DFT results

r²SCAN+SOC gives holes in SnICl (space group #62) a Seebeck coefficient (1e+18 cm⁻³ doping, 900 K) of 779 μV K⁻¹, a Seebeck coefficient (1e+19 cm⁻³ doping, 900 K) of 581 μV K⁻¹, a Seebeck coefficient (1e+20 cm⁻³ doping, 900 K) of 382 μV K⁻¹ and a Seebeck coefficient (1e+21 cm⁻³ doping, 900 K) of 184 μV K⁻¹.